Calculations on Ni₈SbP₂ in C2/m with DFT-LDA yield a calculated E_gap of 0.00 eV.